* GaWO₄F in #129: PET-OMat-S (machine-learned potential) unit cell volume (14 atoms) 194.6 Å³
* KLaHfTiO₆ in #216: r2SCAN unit cell volume 513.0 Å³, number of formula units Z 4
* GaAlO₃ in #155: LDA unit cell volume (hexagonal axes, Z = 6) 271.9 Å³
* Nd₂ThN₃ in #71: r²SCAN+rVV10 unit cell volume 204.7 Å³, number of formula units Z 2, volume per atom 17.06 Å³